1. La3Rh3Ga2 (space group Cmcm): r2SCAN CIELAB lightness L* 77, CIE 1976 a* coordinate 1, yellowness (b*) -1, CIELAB chroma 2